Calculated properties

compound & space group & method & result & lab value \\
\hline
Cs3TaTe2S2 & Fmm2 & r²SCAN+rVV10 & energy above the convex hull 40 meV per atom; atomisation energy per atom 3.99 eV/atom; mass density 4.41 g/cc; SOC-corrected formation energy -1.254 eV/atom & - \\
pyrochlore Lu$_{2}$Ti$_{2}$O$_{7}$ & - & DFT (r2SCAN) & energy above the convex hull 19 meV per atom; atomisation energy per atom 7.04 eV/atom; mass density 7.41 g/cc & density 7290 kg/m³, or 7.29 g/cm³ \\
Br6 Ce1 Y1 & C2/m & r²SCAN+rVV10 & energy above the convex hull 64 meV per atom; atomisation energy per atom 4.29 eV/atom; mass density 4.21 g/cc & - \\
C$_{6}$H$_{2}$CdN$_{2}$O$_{4}$ & P2$_{1}$/c & r²SCAN+rVV10 & energy above the convex hull 225 meV per atom; atomisation energy per atom 5.41 eV/atom; mass density 2.88 g/cc & - \\
Mn1 Pa1 S2 Se1 & P2$_{1}$/m & DFT (r2SCAN) & energy above the convex hull 53 meV per atom; atomisation energy per atom 5.10 eV/atom; mass density 6.47 g/cc; SOC-corrected formation energy -1.491 eV/atom & - \\
Ge1 Li1 Sb1 Te3 & P3m1 & r²SCAN+rVV10 & energy above the convex hull 34 meV per atom; atomisation energy per atom 3.00 eV/atom; mass density 5.85 g/cc; SOC-corrected formation energy -0.330 eV/atom & - \\
C$_{3}$H$_{7}$N$_{2}$O$_{4}$PS & P2$_{1}$/c & r²SCAN+rVV10 & energy above the convex hull 124 meV per atom; atomisation energy per atom 4.51 eV/atom; mass density 1.73 g/cc & - \\
Cl8 Na1 Np2 & P$\bar{1}$ & r²SCAN+rVV10 & energy above the convex hull 44 meV per atom; atomisation energy per atom 4.22 eV/atom; mass density 4.25 g/cc; SOC-corrected formation energy -2.250 eV/atom & - \\
Rb3NbPo2Se2 & Fmm2 & r²SCAN+rVV10 & energy above the convex hull 59 meV per atom; atomisation energy per atom 3.46 eV/atom; mass density 4.78 g/cc; SOC-corrected formation energy -0.973 eV/atom & - \\
Rb2YbMgAs2 & P-4m2 & r²SCAN+rVV10 & energy above the convex hull 5 meV per atom; atomisation energy per atom 2.91 eV/atom; mass density 4.66 g/cc; SOC-corrected formation energy -0.925 eV/atom & - \\
Cs1 Pa1 Po3 & Pm$\bar{3}$m & r²SCAN+rVV10 & energy above the convex hull 30 meV per atom; atomisation energy per atom 3.83 eV/atom; mass density 7.41 g/cc; SOC-corrected formation energy -0.789 eV/atom & - \\
Fe1 O5 Ti2 & C2/c & r²SCAN+U & energy above the convex hull 18 meV per atom; mass density 4.45 g/cc & - \\